DFT results

| crystal | space group | system | theory | remark | result |
|---|---|---|---|---|---|
| monoclinic Cl₆CuSr₂ | No. 14 | - | r2SCAN+rVV10 | - | C_v(50 K) 76.5 J/(mol K); C_v(100 K) 152.1 J/(mol K); C_v(200 K) 200.7 J/(mol K); C_v(298 K) 213.3 J/(mol K); C_v(600 K) 221.4 J/(mol K); C_v(1000 K) 223.2 J/(mol K) |
| Ca2Rh12Si7 | P-3 | - | DFT (r2SCAN) | - | energy above the convex hull 7 meV/atom; E_coh 5.78 eV/atom; DOS at E_F 0.42 per eV per atom; unrenormalised electronic heat capacity coefficient 20.8 mJ/(mol K²); ρ 8.07 g/cm^3 |
| NbRh2Au | Pmmn | - | DFT (r2SCAN) | - | energy above the convex hull 28 meV/atom; E_coh 5.59 eV/atom; DOS at E_F 0.60 per eV per atom; unrenormalised electronic heat capacity coefficient 5.68 mJ/(mol K²); ρ 13.39 g/cm^3; formation energy with SOC -0.420 eV/atom |
| orthorhombic Ir₃Pd | No. 59 | - | PBEsol+DMFT | - | coefficient of the T-linear term in the electronic heat capacity 16.448 mJ/(mol K²) |
| orthorhombic B₄ErRh | No. 55 | - | DFT (r2SCAN) | - | energy above the convex hull 0.0 meV/atom; DOS at E_F 0.22 per eV per atom; unrenormalised electronic heat capacity coefficient 3.06 mJ/(mol K²); ρ 8.67 g/cm^3 |
| orthorhombic Sc₆Se₄Sn | No. 63 | - | DFT (r2SCAN) | - | energy above the convex hull 40 meV/atom; E_coh 4.89 eV/atom; DOS at E_F 0.64 per eV per atom; unrenormalised electronic heat capacity coefficient 16.6 mJ/(mol K²); ρ 4.93 g/cm^3; formation energy with SOC -1.477 eV/atom |
| cubic Na₃S₃Sb | No. 198 | - | DFT (r2SCAN) | - | C_v(50 K) 60.9 J/(mol K); C_v(100 K) 116.9 J/(mol K); C_v(200 K) 154.7 J/(mol K); C_v(298 K) 164.5 J/(mol K); C_v(600 K) 172.2 J/(mol K); C_v(1000 K) 173.6 J/(mol K) |
| orthorhombic AlAs₃BIn | No. 31 | - | DFT (PBEsol) | - | lowest Γ-point phonon frequency excluding acoustic modes (imaginary reported as negative) 45.21 cm⁻¹; α_V/3 (300 K) 4.514 ×10⁻⁶ K⁻¹; Grüneisen parameter at 300 K 0.594; C_p at 300 K 130.32 J/(mol K); absolute entropy at 298.15 K 172.50 J/(mol K) |
| Ti2TeSe | P-6m2 | on the lattice of Zr2TeSe | PBEsol+DMFT | - | coefficient of the T-linear term in the electronic heat capacity 8.744 mJ/(mol K²) |
| rhombohedral ordered Ba₀.₅Ca₀.₅O | No. 166 | - | r2SCAN, quasi-harmonic to first order, at constant pressure, with the electrons' part, if any | - | heat capacity at constant pressure at 300 K (r2SCAN) 46.2 J/(mol K) |
| orthorhombic B₂Ni₅Y | No. 71 | - | DFT (r2SCAN) | - | energy above the convex hull 19 meV/atom; E_coh 5.40 eV/atom; DOS at E_F 0.49 per eV per atom; unrenormalised electronic heat capacity coefficient 9.28 mJ/(mol K²); ρ 7.61 g/cm^3 |
| orthorhombic As₂AuSn₃ | No. 71 | - | DFT (r2SCAN) | - | energy above the convex hull 44 meV/atom; E_coh 3.21 eV/atom; DOS at E_F 0.43 per eV per atom; unrenormalised electronic heat capacity coefficient 6.06 mJ/(mol K²); ρ 8.28 g/cm^3; formation energy with SOC -0.049 eV/atom |
| amorphous Hf62Si27Zr11 oxide | - | - | r2SCAN+rVV10 | a learned potential made the glass | lattice vibrational entropy at 300 K 2.25 k_B per atom; phonon zero-point energy 77.1 meV/atom |
| Ag5Au2Al | Pbam | - | DFT (r2SCAN) | - | energy above the convex hull 32 meV/atom; E_coh 3.20 eV/atom; DOS at E_F 0.25 per eV per atom; unrenormalised electronic heat capacity coefficient 4.72 mJ/(mol K²); ρ 11.72 g/cm^3; formation energy with SOC -0.107 eV/atom |
| orthorhombic As₂GaGeRu₄Sr₂ | No. 38 | - | PBEsol+DMFT | - | coefficient of the T-linear term in the electronic heat capacity 12.86 mJ/(mol K²) |
| CaPtZn3 | Cmcm | - | DFT (r2SCAN) | - | energy above the convex hull 50 meV/atom; E_coh 2.96 eV/atom; DOS at E_F 0.35 per eV per atom; unrenormalised electronic heat capacity coefficient 4.15 mJ/(mol K²); ρ 7.71 g/cm^3; formation energy with SOC -0.508 eV/atom |
| monoclinic Ba₂La₃Te₆ | No. 12 | - | r2SCAN+rVV10 | - | energy above the convex hull 49 meV/atom; E_coh 4.84 eV/atom; DOS at E_F 0.34 per eV per atom; unrenormalised electronic heat capacity coefficient 8.7 mJ/(mol K²); ρ 5.41 g/cm^3; formation energy with SOC -1.910 eV/atom |
| Zr2Co3Ni | R-3m | - | DFT (r2SCAN) | - | energy above the convex hull 36 meV/atom; E_coh 5.30 eV/atom; DOS at E_F 0.86 per eV per atom; unrenormalised electronic heat capacity coefficient 12.18 mJ/(mol K²); ρ 8.26 g/cm^3 |
| tetragonal CoGa₃Pt₄Y₂ | No. 115 | - | DFT (r2SCAN) | - | energy above the convex hull 72 meV/atom; E_coh 5.35 eV/atom; DOS at E_F 0.46 per eV per atom; unrenormalised electronic heat capacity coefficient 10.8 mJ/(mol K²); ρ 11.34 g/cm^3; formation energy with SOC -0.911 eV/atom |
| TiVSn2S8 | P-3m1 | -2.4% biaxial strain in the (0001) plane | PBEsol+DMFT | - | coefficient of the T-linear term in the electronic heat capacity 30.47 mJ/(mol K²) |
| orthorhombic AlPt₄Ti | No. 65 | biaxially strained by +1% in the (001) plane | PBEsol+DMFT | - | coefficient of the T-linear term in the electronic heat capacity 6.516 mJ/(mol K²) |
| tetragonal CoNdSb₂ (100) | No. 129 | film thickness 4.3 Å | PBEsol+DMFT | - | coefficient of the T-linear term in the electronic heat capacity 4.812 mJ/(mol K²) |
| epsilon-NTi₂ | No. 136 | - | PBEsol+DMFT | - | coefficient of the T-linear term in the electronic heat capacity 4.545 mJ/(mol K²) |
| orthorhombic IrTi₅ | No. 65 | - | r2SCAN, harmonic | - | upper bound over lower bound of the lowest forbidden phonon frequency range (DFT-r2SCAN, 1 if there is none) 1; zero-point energy (r2SCAN) 32.3 meV/atom; vibrational contribution to the entropy at 298 K using the r²SCAN functional 192.6 J/(mol K) |